Computed values

Formula; Symmetry; System; Theory; Remark; Result
Y2TeSe2; Immm, orthorhombic; yttrium vacancy (V_Y); r²SCAN+rVV10 with HSE06 band edges; -; free-to-bound emission linewidth at 300 K (electron capture in charge state -2) 0.35 eV
HfAg2F6; P-62m, hexagonal; hydrogen in an interstitial position (H_i); r²SCAN with HSE06 band edges; -; emission FWHM at 300 K for hole capture in charge state -1 0.60 eV
DyNa3Cl6; P2_1/c, monoclinic; dysprosium-site hafnium (Hf_Dy); r²SCAN+rVV10 with HSE06 band edges; further charges may be stable; emission FWHM at 300 K for hole capture in charge state 0 0.53 eV
potassium metaperiodate; I4_1/a, tetragonal; hydrogen in an interstitial position (H_i); r²SCAN with HSE06 band edges; -; emission FWHM at 300 K for hole capture in charge state 0 0.74 eV
TiSn3O8; Immm; Dy on Sn's site, site 2b at 0 0.5 0.5; HSE06; further charges may be stable; free-to-bound emission linewidth at 300 K (electron capture in charge state 0) 0.72 eV
NaBa4Sb3O12; Im-3m; W on Sb's site; r²SCAN with HSE06 band edges; further charges may be stable; emission FWHM at 300 K for hole capture in charge state 0 0.69 eV
MoIn2O6; P4_2/mnm, tetragonal; oxygen-site nitrogen (N_O), crystallographic position 8j, x/a = 0.31, y/b = 0.31, z/c = 0.35; r²SCAN with HSE06 band edges; -; emission FWHM at 300 K for hole capture in charge state -1 0.47 eV
monoclinic rubidium tantalate; C2/m, monoclinic; tantalum-site hafnium (Hf_Ta), 4h site at (0, 0.19, 0.5); r²SCAN with HSE06 band edges; -; free-to-bound emission linewidth at 300 K (electron capture in charge state 0) 0.77 eV
ZnMg4O5; C2/m, monoclinic; magnesium vacancy (V_Mg), Wyckoff 4i, at 0.2 0 0.8 in direct coordinates; r²SCAN with HSE06 band edges; -; free-to-bound emission linewidth at 300 K (electron capture in charge state -1) 0.62 eV
LaTa3O9; C2/m; Ta on La's site; r²SCAN with HSE06 band edges; further charges may be stable; emission FWHM at 300 K for hole capture in charge state +1 0.60 eV
SmBO3; P-1; Ge on B's site, site 2i at 0.02 0.79 0.24; r²SCAN with HSE06 band edges; further charges may be stable; emission FWHM at 300 K for hole capture in charge state 0 0.89 eV
TiAl4O8; C2/m, monoclinic; aluminum-site silicon (Si_Al), Wyckoff 4i, at 0.46 0 0.29 in direct coordinates; r²SCAN with HSE06 band edges; "further charges may be stable; Its formation energy is below zero at every Fermi level, so either the crystal takes up this defect in bulk, or a competing phase that would limit it isn't listed"; emission FWHM at 300 K for hole capture in charge state 0 0.66 eV
SrSi7P10; P1, triclinic; strontium vacancy (V_Sr); r²SCAN with HSE06 band edges; further charges may be stable; emission FWHM at 300 K for hole capture in charge state -2 0.25 eV
ferroelectric LiNbO3; R3c; Ru on Nb's site; r²SCAN with HSE06 band edges; -; emission FWHM at 300 K for hole capture in charge state -1 0.62 eV
InLaS3; Pnma, orthorhombic; antisite lanthanum on the indium sublattice (La_In); r²SCAN with HSE06 band edges; -; free-to-bound emission linewidth at 300 K (electron capture in charge state +1) 0.48 eV
AlZn2O2N; Cmc2_1, orthorhombic; aluminum-site magnesium (Mg_Al); r²SCAN with HSE06 band edges; further charges may be stable; free-to-bound emission linewidth at 300 K (electron capture in charge state 0) 0.52 eV
defect chalcopyrite Al2HgSe4; I-4, tetragonal; antisite selenium on the mercury sublattice (Se_Hg); r²SCAN with HSE06 band edges; -; free-to-bound emission linewidth at 300 K (electron capture in charge state +1) 0.37 eV
BiMgBa2Sb; Cmc2_1, orthorhombic; antimony vacancy (V_Sb); r²SCAN+rVV10 with HSE06 band edges; further charges may be stable; free-to-bound emission linewidth at 300 K (electron capture in charge state +2) 0.25 eV
CdCuAgSiSe4; I-4, tetragonal; silicon vacancy (V_Si); r²SCAN with HSE06 band edges; further charges may be stable; free-to-bound emission linewidth at 300 K (electron capture in charge state +2) 0.30 eV
AlInP2; P-4m2, tetragonal; antisite phosphorus on the indium sublattice (P_In); r²SCAN with HSE06 band edges; -; emission FWHM at 300 K for hole capture in charge state 0 0.26 eV
Ba2Si5N8; Pmn2_1, orthorhombic; barium vacancy (V_Ba), site 2a: 0 0.12 0; r²SCAN with HSE06 band edges; further charges may be stable; free-to-bound emission linewidth at 300 K (electron capture in charge state -1) 0.62 eV
ScGeSbO6; P4_2nm, tetragonal; scandium-site chromium (Cr_Sc); r²SCAN with HSE06 band edges; "further charges may be stable; Its formation energy is below zero at every Fermi level, so either the crystal takes up this defect in bulk, or a competing phase that would limit it isn't listed"; free-to-bound emission linewidth at 300 K (electron capture in charge state +1) 0.60 eV
Bi2Sr2O2Se3; C2/m, monoclinic; antisite oxygen on the selenium sublattice (O_Se), Wyckoff 4i, at 0.37 0 0.29 in direct coordinates; r²SCAN with HSE06 band edges; further charges may be stable; emission FWHM at 300 K for hole capture in charge state -2 0.40 eV
rhombohedral YOF; R-3m; F vacancy; HSE06; further charges may be stable; emission FWHM at 300 K for hole capture in charge state 0 0.75 eV